Simulation summary

PBEsol predicts that CdMg2S2Se [R3m] (at 8 GPa) (remark: without LO-TO splitting) has a highest zone-center phonon of 396 cm⁻¹.